Calculated properties

| formula | space group | system | theory | remark | result | experimental value |
|---|---|---|---|---|---|---|
| Ca3Ga3NbSi2O14 | P321 | - | DFT-r2SCAN | - | largest linear electro-optic coefficient 0.83 pm/V; (n³r)_max 4.92 pm/V; max. EO figure of merit n³r/ε_r (ε_r parallel to the field) 0.24 pm/V | - |
| monoclinic Rh₃Te₄(100) slab | C2/m | a half-occupied layer of Rh termination above Te | DFT-r2SCAN | - | vacuum work function 4.78 eV | - |
| hexagonal gadolinium oxide | P6₃/mmc | - | PBEsol+SOC | - | largest atomic spin magnetic moment 6.731 μB; magnitude of the largest atomic orbital magnetic moment 0.022 μB | - |
| rhombohedral AgBa₂As | R3̄m | - | DFT-PBEsol | - | harmonic mean of the directional hole effective masses 1.394 m₀; VRH shear modulus G 11.80 GPa; Hill-averaged Young's modulus 30.23 GPa; C11 43.37 GPa; C12 14.24 GPa | - |
| triclinic lutetium pyrogermanate | P1̄ | oxygen-site vacancy (V_O), site multiplicity 2, Wyckoff letter i, coordinates 0.04, 0.9, 0.64 | r2SCAN with HSE06 band edges | further charges may be stable | ZPL (h⁺ capture at q = 0) 2.98 eV; E_rel (h⁺ capture at q = 0) 1.58 eV; mean phonon energy ħω for hole capture at q = 0 47 meV; lower-bound estimate of the Huang–Rhys parameter S for hole trapping in charge state 0 33.9; crossing-point barrier for nonradiative multiphonon hole capture by the center in charge state 0 0.31 eV; photoluminescence peak energy for radiative recombination of a valence-band hole with the defect in charge state 0 1.40 eV | - |
| orthorhombic CaBa₂F₆ | Immm | yttrium atom occupying a barium lattice site (Y_Ba), growth conditions giving the lowest defect formation energy | r2SCAN with HSE06 band edges | - | formation energy at the VBM for charge state +1 -7.13 eV; formation energy at the VBM for charge state 0 0.69 eV; formation energy at the VBM for charge state -1 8.69 eV; formation energy at the VBM for charge state -2 16.95 eV; formation energy at the VBM for charge state -3 25.66 eV | - |
| Ti2GaC MAX phase | P63/mmc | Ta substituting for Ti, 1 in 16 | HSEsol | - | D(E) averaged from about 0.4 eV below to about 0.4 eV above E_F 0.261 states/eV per atom | - |
| rhombohedral Cr₃VSi(011̄8) slab | R3m | - | DFT-r2SCAN | may be polar | surface energy σ 2.76 J/m^2 | - |
| Zn3TeS2 | Cc | Al on Zn's site, site 4a at 0 0.08 0, in the growth that favours it most | r2SCAN with HSE06 band edges | further charges may be stable | formation energy with the Fermi level at midgap 0.11 eV | - |
| tetragonal Hg₂Mg₂Ca | I4/mmm | - | DFT-r2SCAN | - | minimum optical phonon frequency ω_min at the Γ point (imaginary modes negative) 51.04 cm⁻¹ | - |
| tetragonal Al₄Au₃MgSr₂ | P4̄m2 | - | DFT-r2SCAN | - | reflectance (λ = 450 nm) 49 %; reflectance (λ = 550 nm) 59 %; reflectance (λ = 633 nm) 64 %; reflectance (λ = 650 nm) 64 % | - |
| cubic RhBiS | P2₁3 | conduction electrons | HSE06 + SOC | - | S (600 K, doping 1e+18 cm⁻³) -621 μV K⁻¹; S (600 K, doping 1e+19 cm⁻³) -538 μV K⁻¹; S (600 K, doping 1e+20 cm⁻³) -342 μV K⁻¹; S (600 K, doping 1e+21 cm⁻³) -154 μV K⁻¹ | - |
| monoclinic IrCuBi₂O₆ | P2₁/c | - | DFT-r2SCAN | - | absolute local spin moment on Cu including SOC 0.46 μB | - |
| orthorhombic dysprosium aluminate | - | - | DFT-r2SCAN | - | E_f -3.67 eV atom⁻¹ | formation enthalpy -1794.6 kJ/mol (perovskite, 298 K) |
| orthorhombic In₅ZnHf₆ | Cmmm | - | DFT-r2SCAN | - | E_f -0.24 eV atom⁻¹ | - |
| orthorhombic hafnium oxide | Pca2₁ | scandium–vacancy complex (Sc_Hf–V_O) | DFT-r2SCAN | - | metastable (1-/2-) CTL above the VBM 4.70 eV; metastable (2-/3-) CTL above the VBM 4.74 eV | - |